Simulation summary

thallium metavanadate (TlVO3) [Pm-3m], double counting: following, bands: pbesol, kelvin: 600 by PBEsol+DMFT at 600 K, paramagnetic → paramagnet's gap by DMFT 0.0 eV, mass enhancement by DMFT 1.30, electronic heat capacity coefficient γ by DMFT, per formula unit 10.4 mJ/(mol K²), paramagnet's largest lasting local moment along one axis by DMFT 0.31 μB, largest instantaneous local moment along one axis by DMFT 1.56 μB
Ni2V8O15 [C2/c], double counting: fixed, kelvin: 600 by r2SCAN+DMFT at 600 K with a fixed double counting, paramagnetic → paramagnet's gap by DMFT 0.0 eV, paramagnet's largest lasting local moment along one axis by DMFT 1.69 μB, largest instantaneous local moment along one axis by DMFT 1.97 μB
NaMnAs [P4/nmm], double counting: following, kelvin: 600 by PBEsol+DMFT at 600 K, paramagnetic → paramagnet's gap by DMFT 0.9 eV, paramagnet's largest lasting local moment along one axis by DMFT 4.60 μB, largest instantaneous local moment along one axis by DMFT 4.60 μB
Co5Rh4Be3 [P4/mmm], double counting: fixed, bands: r2scan, kelvin: 600 by r2SCAN+DMFT at 600 K with a fixed double counting, paramagnetic → paramagnet's gap by DMFT 0.0 eV